With DFT (PBEsol), we obtain for Au4Br3ClSe4 (space group P1) a conventional cell volume (12 atoms) of 330.2 Å³ and a volume per atom of 27.51 Å³.

With SCAN+rVV10, we obtain for AuO2Rb5Se (space group P4/mmm) a conventional cell volume of 285.2 Å³, a number of atoms in the cell of 9 and a volume per atom of 31.69 Å³.

With DFT (r2SCAN), we obtain for Al5FeTi (space group P4/mmm) a conventional cell volume of 107.3 Å³, a number of formula units Z of 1 and a volume per atom of 15.33 Å³.

Calculations on Al3GaN4 (space group P63mc) with DFT (PBE) yield a conventional cell volume of 174.6 Å³, a number of atoms in the cell of 16 and a volume per atom of 10.91 Å³.

With DFT (r2SCAN), we obtain for Ca3N3Ta (space group Cmcm) a conventional cell volume of 477.7 Å³ and a number of atoms in the cell of 28.

With DFT (r2SCAN), we obtain for In2O5Ta2 (space group C2/m) a conventional cell volume (18 atoms) of 387.0 Å³.

Calculations on pyrochlore O7Y2Zr2 with DFT (r2SCAN) yield a conventional cell volume of 1155 Å³ and a number of formula units Z of 8.

With DFT (r2SCAN), we obtain for Ni12ZnSb3 (space group P4/mmm) a conventional cell volume (Z = 1) of 194.7 Å³ and a volume per atom of 12.17 Å³.

Calculations on O8TiV3 (space group Cm) with DFT (PBEsol) yield a conventional cell volume (Z = 2) of 270.4 Å³.

Calculations on Ba2IrO6Pt (space group Fm-3m) with CHGNet 0.3.0 (machine-learned potential) yield a conventional cell volume (40 atoms) of 586.0 Å³.

Calculations on NbAs (space group Fm-3m) with WC yield a conventional cell volume of 142.3 Å³, a number of formula units Z of 4 and a volume per atom of 17.78 Å³.

Calculations on Co4RuSi10 (space group C2/m) with GFN1-xTB (tight binding) yield a conventional cell volume of 426.6 Å³ and a number of atoms in the cell of 30.

With rMS-RPBEl, we obtain for CuNi2In (space group I-4m2) a conventional cell volume (Z = 2) of 104.3 Å³ and a volume per atom of 13.04 Å³.

With DFT (PBE), we obtain for In3Ni2 (space group P-3m1) a conventional cell volume of 91.34 Å³ and a number of formula units Z of 1.

Calculations on B2O6S (space group Ibam) with r2SCAN+rVV10 yield a conventional cell volume of 340.9 Å³, a number of atoms in the cell of 36 and a volume per atom of 9.470 Å³.

Calculations on AsB (space group P63/mmc) with DFT-LDA yield a conventional cell volume (Z = 2) of 70.22 Å³.

Calculations on CoIn3 (space group P42/mnm) with PET-OMat-S (machine-learned potential) yield a conventional cell volume of 338.9 Å³ and a number of formula units Z of 4.

Calculations on BaScSe2 (space group R-3m) with vdW-DF3-opt2 yield a conventional cell volume (hexagonal axes) of 316.1 Å³ and a number of atoms in the cell of 12.

Calculations on Sn (space group Pm-3m) with DFT (PBE) yield a conventional cell volume of 29.43 Å³, a number of atoms in the cell of 1 and a volume per atom of 29.43 Å³.

Calculations on Ba2MgUO6 (space group Fm-3m) with hybrid DFT (HSE06) yield a conventional cell volume of 586.8 Å³ and a number of formula units Z of 4.

Calculations on AlAs2Ga3NSb (space group Pm) with hybrid DFT (HSE06) yield a conventional cell volume of 164.6 Å³ and a number of atoms in the cell of 8.

With mBEEF, we obtain for Ni2P2Sr (space group I4/mmm) a conventional cell volume (Z = 2) of 169.3 Å³.

With DFT-LDA, we obtain for Hg6TeS5 (space group P31m) a conventional cell volume (Z = 1) of 314.3 Å³.

Calculations on O5Sr2Y2 (space group C2/m) with hybrid DFT (HSE06) yield a conventional cell volume (18 atoms) of 287.3 Å³.